{"compound": "orthorhombic silver indium ditelluride", "space_group": "Pna21", "system": "n-type carriers", "method": "r²SCAN+SOC", "remark": "The undoped crystal's own electrons and holes change the coefficient by 10 μV/K or more up to 10¹⁸ per cm³ at 900 K, and the second set's often at heavier doping and lower temperature too. Those values hang on the gap, and on giving electrons and holes the same relaxation time. r2SCAN usually makes a gap too narrow. HSE06 gives these bands a gap of 0.85 eV", "(S²σ/τ)_max at T = 300 K [×10¹⁰ W/(m K² s)]": 0.95, "(S²σ/τ)_max at T = 600 K [×10¹⁰ W/(m K² s)]": 2.6, "(S²σ/τ)_max at T = 900 K [×10¹⁰ W/(m K² s)]": 6.4}
{"compound": "BiTaF8", "space_group": "P21/m", "system": "electrons", "method": "r²SCAN+SOC", "(S²σ/τ)_max at T = 300 K [×10¹⁰ W/(m K² s)]": 8.5, "(S²σ/τ)_max at T = 600 K [×10¹⁰ W/(m K² s)]": 12, "(S²σ/τ)_max at T = 900 K [×10¹⁰ W/(m K² s)]": 12}
{"compound": "ZrPN3", "space_group": "C2/c", "system": "electrons", "method": "r²SCAN+SOC", "(S²σ/τ)_max at T = 300 K [×10¹⁰ W/(m K² s)]": 14, "(S²σ/τ)_max at T = 600 K [×10¹⁰ W/(m K² s)]": 26, "(S²σ/τ)_max at T = 900 K [×10¹⁰ W/(m K² s)]": 34}
{"compound": "orthorhombic F10In3Tl", "space_group": "Pmma", "system": "holes", "method": "r²SCAN+SOC", "remark": "The holes are so heavy that they may hop rather than move in bands, which the calculation assumes", "(S²σ/τ)_max at T = 300 K [×10¹⁰ W/(m K² s)]": 12, "(S²σ/τ)_max at T = 600 K [×10¹⁰ W/(m K² s)]": 18, "(S²σ/τ)_max at T = 900 K [×10¹⁰ W/(m K² s)]": 20}
{"compound": "triclinic strontium hydrogen selenite", "space_group": "P-1", "system": "holes", "method": "r²SCAN+SOC", "(S²σ/τ)_max at T = 300 K [×10¹⁰ W/(m K² s)]": 5.6, "(S²σ/τ)_max at T = 600 K [×10¹⁰ W/(m K² s)]": 9.0, "(S²σ/τ)_max at T = 900 K [×10¹⁰ W/(m K² s)]": 10}
{"compound": "monoclinic Re4Si7", "space_group": "Cm", "system": "holes", "method": "HSE06+SOC", "(S²σ/τ)_max at T = 300 K [×10¹⁰ W/(m K² s)]": 6.2, "(S²σ/τ)_max at T = 600 K [×10¹⁰ W/(m K² s)]": 15, "(S²σ/τ)_max at T = 900 K [×10¹⁰ W/(m K² s)]": 21}
{"compound": "monoclinic gold monofluoride", "space_group": "P21/m", "system": "holes", "method": "r²SCAN+SOC", "remark": "The undoped crystal's own electrons and holes change the coefficient by 10 μV/K or more up to 10²⁰ per cm³ at 300 K, up to 10²⁰ at 600 K and up to 10²⁰ at 900 K, and the second set's often at heavier doping and lower temperature too. Those values hang on the overlap, and on giving electrons and holes the same relaxation time. r2SCAN can close a real gap. HSE06 gives these bands a gap of 0.23 eV", "(S²σ/τ)_max at T = 300 K [×10¹⁰ W/(m K² s)]": 2.9, "(S²σ/τ)_max at T = 600 K [×10¹⁰ W/(m K² s)]": 6.3, "(S²σ/τ)_max at T = 900 K [×10¹⁰ W/(m K² s)]": 8.8}
{"compound": "MgZn3S4", "space_group": "Pm", "system": "holes", "method": "HSE06+SOC", "maximum power factor divided by relaxation time at 300 K with a Seebeck coefficient magnitude of at least 100 μV/K [×10¹⁰ W/(m K² s)]": 11}
{"compound": "tetragonal Bi2ClLuO4", "space_group": "P4/mmm", "system": "holes", "method": "HSE06+SOC", "(S²σ/τ)_max at T = 600 K [×10¹⁰ W/(m K² s)]": 32, "(S²σ/τ)_max at T = 900 K [×10¹⁰ W/(m K² s)]": 50}
{"compound": "rhombohedral Li7O6Ta", "space_group": "R3", "system": "n-type carriers", "method": "HSE06+SOC", "(S²σ/τ)_max at T = 300 K [×10¹⁰ W/(m K² s)]": 25, "(S²σ/τ)_max at T = 600 K [×10¹⁰ W/(m K² s)]": 28, "(S²σ/τ)_max at T = 900 K [×10¹⁰ W/(m K² s)]": 27}
{"compound": "triclinic BaF7P", "space_group": "P-1", "system": "holes", "method": "HSE06+SOC", "(S²σ/τ)_max at T = 300 K [×10¹⁰ W/(m K² s)]": 13, "(S²σ/τ)_max at T = 600 K [×10¹⁰ W/(m K² s)]": 15, "(S²σ/τ)_max at T = 900 K [×10¹⁰ W/(m K² s)]": 16}
{"compound": "BaAg2GeSeS3", "space_group": "Cm", "system": "electrons", "method": "r²SCAN+SOC", "remark": "The undoped crystal's own electrons and holes change the coefficient by 10 μV/K or more up to 10¹⁸ per cm³ at 900 K, and the second set's often at heavier doping and lower temperature too. Those values hang on the gap, and on giving electrons and holes the same relaxation time. r2SCAN usually makes a gap too narrow. HSE06 gives these bands a gap of 1.44 eV", "(S²σ/τ)_max at T = 300 K [×10¹⁰ W/(m K² s)]": 2.0, "(S²σ/τ)_max at T = 600 K [×10¹⁰ W/(m K² s)]": 6.9, "(S²σ/τ)_max at T = 900 K [×10¹⁰ W/(m K² s)]": 14}
{"compound": "Sb3AsTe6", "space_group": "P21/m", "system": "holes", "method": "r²SCAN+SOC", "remark": "The undoped crystal's own electrons and holes change the coefficient by 10 μV/K or more up to 10¹⁹ per cm³ at 300 K, up to 10²⁰ at 600 K and up to 10²⁰ at 900 K, and the second set's often at heavier doping and lower temperature too. Those values, of which some even have their sign reversed, hang on the gap, and on giving electrons and holes the same relaxation time. r2SCAN usually makes a gap too narrow. HSE06 gives these bands a gap of 0.28 eV", "(S²σ/τ)_max at T = 300 K [×10¹⁰ W/(m K² s)]": 8.7, "(S²σ/τ)_max at T = 600 K [×10¹⁰ W/(m K² s)]": 12, "(S²σ/τ)_max at T = 900 K [×10¹⁰ W/(m K² s)]": 13}
{"compound": "GeIrTe", "space_group": "P21/c", "system": "electrons", "method": "r²SCAN+SOC", "remark": "The undoped crystal's own electrons and holes change the coefficient by 10 μV/K or more up to 10¹⁸ per cm³ at 900 K, and the second set's often at heavier doping and lower temperature too. Those values hang on the gap, and on giving electrons and holes the same relaxation time. r2SCAN usually makes a gap too narrow. HSE06 gives these bands a gap of 1.32 eV", "(S²σ/τ)_max at T = 300 K [×10¹⁰ W/(m K² s)]": 28, "(S²σ/τ)_max at T = 600 K [×10¹⁰ W/(m K² s)]": 57, "(S²σ/τ)_max at T = 900 K [×10¹⁰ W/(m K² s)]": 73}
{"compound": "orthorhombic MoN3Y", "space_group": "Ama2", "system": "n-type carriers", "method": "r²SCAN+SOC", "remark": "The undoped crystal's own electrons and holes change the coefficient by 10 μV/K or more up to 10¹⁸ per cm³ at 900 K, and the second set's often at heavier doping and lower temperature too. Those values hang on the gap, and on giving electrons and holes the same relaxation time. r2SCAN usually makes a gap too narrow. HSE06 gives these bands a gap of 1.98 eV", "(S²σ/τ)_max at T = 300 K [×10¹⁰ W/(m K² s)]": 7.5, "(S²σ/τ)_max at T = 600 K [×10¹⁰ W/(m K² s)]": 14, "(S²σ/τ)_max at T = 900 K [×10¹⁰ W/(m K² s)]": 20}
{"compound": "rhombohedral C2CaO6Zn", "space_group": "R-3", "system": "n-type carriers", "method": "HSE06+SOC", "(S²σ/τ)_max at T = 300 K [×10¹⁰ W/(m K² s)]": 4.7, "(S²σ/τ)_max at T = 600 K [×10¹⁰ W/(m K² s)]": 13, "(S²σ/τ)_max at T = 900 K [×10¹⁰ W/(m K² s)]": 22}
{"compound": "stannite CZGeS", "space_group": "I-42m", "system": "holes", "method": "r²SCAN+SOC", "remark": "The undoped crystal's own electrons and holes change the coefficient by 10 μV/K or more up to 10¹⁹ per cm³ at 900 K, and the second set's often at heavier doping and lower temperature too. Those values hang on the gap, and on giving electrons and holes the same relaxation time. r2SCAN usually makes a gap too narrow. HSE06 gives these bands a gap of 1.64 eV", "maximum power factor divided by relaxation time at 300 K with a Seebeck coefficient magnitude of at least 100 μV/K [×10¹⁰ W/(m K² s)]": 11}
{"compound": "cubic copper palladium nitride", "space_group": "Pm-3m", "system": "n-type carriers", "method": "r²SCAN+SOC", "remark": "The undoped crystal's own electrons and holes change the coefficient by 10 μV/K or more up to 10²⁰ per cm³ at 300 K, up to 10²¹ at 600 K and up to 10²¹ at 900 K, and the second set's often at heavier doping and lower temperature too. Those values, of which some even have their sign reversed, hang on the overlap, and on giving electrons and holes the same relaxation time. r2SCAN can close a real gap. HSE06 gives these bands no gap", "(S²σ/τ)_max at T = 300 K [×10¹⁰ W/(m K² s)]": 25, "(S²σ/τ)_max at T = 600 K [×10¹⁰ W/(m K² s)]": 52, "(S²σ/τ)_max at T = 900 K [×10¹⁰ W/(m K² s)]": 62}
{"compound": "rhombohedral BiO6Y3", "space_group": "R-3", "system": "n-type carriers", "method": "HSE06+SOC", "remark": "The electrons are so heavy that they may hop rather than move in bands, which the calculation assumes", "(S²σ/τ)_max at T = 300 K [×10¹⁰ W/(m K² s)]": 6.6, "(S²σ/τ)_max at T = 600 K [×10¹⁰ W/(m K² s)]": 4.9, "(S²σ/τ)_max at T = 900 K [×10¹⁰ W/(m K² s)]": 3.6}
{"compound": "tetragonal AsGa4Sb3", "space_group": "I-42m", "system": "holes", "method": "r²SCAN+SOC", "remark": "The undoped crystal's own electrons and holes change the coefficient by 10 μV/K or more up to 10¹⁸ per cm³ at 600 K and up to 10¹⁹ at 900 K, and the second set's often at heavier doping and lower temperature too. Those values, of which some even have their sign reversed, hang on the gap, and on giving electrons and holes the same relaxation time. r2SCAN usually makes a gap too narrow. HSE06 gives these bands a gap of 0.73 eV", "(S²σ/τ)_max at T = 300 K [×10¹⁰ W/(m K² s)]": 4.7, "(S²σ/τ)_max at T = 600 K [×10¹⁰ W/(m K² s)]": 18, "(S²σ/τ)_max at T = 900 K [×10¹⁰ W/(m K² s)]": 38}
{"compound": "hexagonal Ba3O9Sc2Te", "space_group": "P63mc", "system": "n-type carriers", "method": "HSE06+SOC", "(S²σ/τ)_max at T = 300 K [×10¹⁰ W/(m K² s)]": 3.6, "(S²σ/τ)_max at T = 600 K [×10¹⁰ W/(m K² s)]": 7.7, "(S²σ/τ)_max at T = 900 K [×10¹⁰ W/(m K² s)]": 10}
{"compound": "triclinic F10NbSb", "space_group": "P-1", "system": "holes", "method": "HSE06+SOC", "remark": "The holes are so heavy that they may hop rather than move in bands, which the calculation assumes", "(S²σ/τ)_max at T = 300 K [×10¹⁰ W/(m K² s)]": 2.7, "(S²σ/τ)_max at T = 600 K [×10¹⁰ W/(m K² s)]": 2.9, "(S²σ/τ)_max at T = 900 K [×10¹⁰ W/(m K² s)]": 3.1}
{"compound": "monoclinic PtS4Sn", "space_group": "P2/m", "system": "n-type carriers", "method": "r²SCAN+SOC", "remark": "The undoped crystal's own electrons and holes change the coefficient by 10 μV/K or more up to 10¹⁸ per cm³ at 900 K, and the second set's often at heavier doping and lower temperature too. Those values hang on the gap, and on giving electrons and holes the same relaxation time. r2SCAN usually makes a gap too narrow. HSE06 gives these bands a gap of 1.82 eV", "maximum power factor divided by relaxation time at 300 K with a Seebeck coefficient magnitude of at least 100 μV/K [×10¹⁰ W/(m K² s)]": 18}
{"compound": "orthorhombic BiGaO3", "space_group": "Pcca", "system": "holes", "method": "HSE06+SOC", "(S²σ/τ)_max at T = 300 K [×10¹⁰ W/(m K² s)]": 14, "(S²σ/τ)_max at T = 600 K [×10¹⁰ W/(m K² s)]": 31, "(S²σ/τ)_max at T = 900 K [×10¹⁰ W/(m K² s)]": 41}
{"compound": "tetragonal AgBiMo4O14", "space_group": "I4", "system": "holes", "method": "r²SCAN+SOC", "remark": "The holes are so heavy that they may hop rather than move in bands, which the calculation assumes", "(S²σ/τ)_max at T = 300 K [×10¹⁰ W/(m K² s)]": 0.56, "(S²σ/τ)_max at T = 600 K [×10¹⁰ W/(m K² s)]": 0.32, "(S²σ/τ)_max at T = 900 K [×10¹⁰ W/(m K² s)]": 0.30}
{"compound": "monoclinic Ba2O3Zn", "space_group": "C2/c", "system": "n-type carriers", "method": "HSE06+SOC", "maximum power factor divided by relaxation time at 300 K with a Seebeck coefficient magnitude of at least 100 μV/K [×10¹⁰ W/(m K² s)]": 2.5, "maximum power factor divided by relaxation time at 600 K with a Seebeck coefficient magnitude of at least 100 μV/K [×10¹⁰ W/(m K² s)]": 8.7}
{"compound": "orthorhombic stannous sulfide", "space_group": "Cmc21", "system": "holes", "method": "HSE06+SOC", "maximum power factor divided by relaxation time at 300 K with a Seebeck coefficient magnitude of at least 100 μV/K [×10¹⁰ W/(m K² s)]": 6.0, "maximum power factor divided by relaxation time at 600 K with a Seebeck coefficient magnitude of at least 100 μV/K [×10¹⁰ W/(m K² s)]": 32}
{"compound": "ilmenite-type zinc tin trioxide", "system": "holes", "method": "HSE06+SOC", "(S²σ/τ)_max at T = 300 K [×10¹⁰ W/(m K² s)]": 33, "(S²σ/τ)_max at T = 600 K [×10¹⁰ W/(m K² s)]": 43, "(S²σ/τ)_max at T = 900 K [×10¹⁰ W/(m K² s)]": 44}
{"compound": "monoclinic Rb2Se4Te", "space_group": "C2/m", "system": "holes", "method": "HSE06+SOC", "(S²σ/τ)_max at T = 300 K [×10¹⁰ W/(m K² s)]": 21, "(S²σ/τ)_max at T = 600 K [×10¹⁰ W/(m K² s)]": 39, "(S²σ/τ)_max at T = 900 K [×10¹⁰ W/(m K² s)]": 45}
{"compound": "monoclinic O11Se2V2", "space_group": "C2/c", "system": "n-type carriers", "method": "r²SCAN+SOC", "(S²σ/τ)_max at T = 300 K [×10¹⁰ W/(m K² s)]": 8.5, "(S²σ/τ)_max at T = 600 K [×10¹⁰ W/(m K² s)]": 12, "(S²σ/τ)_max at T = 900 K [×10¹⁰ W/(m K² s)]": 11}
{"compound": "orthorhombic GeN5TaY2", "space_group": "Cmc21", "system": "holes", "method": "HSE06+SOC", "maximum power factor divided by relaxation time at 300 K with a Seebeck coefficient magnitude of at least 100 μV/K [×10¹⁰ W/(m K² s)]": 4.0}
{"compound": "cubic antiperovskite BiNSr3", "system": "holes", "method": "r²SCAN+SOC", "remark": "The undoped crystal's own electrons and holes change the coefficient by 10 μV/K or more up to 10¹⁸ per cm³ at 600 K and up to 10¹⁹ at 900 K, and the second set's often at heavier doping and lower temperature too. Those values hang on the gap, and on giving electrons and holes the same relaxation time. r2SCAN usually makes a gap too narrow. HSE06 gives these bands a gap of 0.58 eV", "(S²σ/τ)_max at T = 300 K [×10¹⁰ W/(m K² s)]": 3.2, "(S²σ/τ)_max at T = 600 K [×10¹⁰ W/(m K² s)]": 12, "(S²σ/τ)_max at T = 900 K [×10¹⁰ W/(m K² s)]": 25}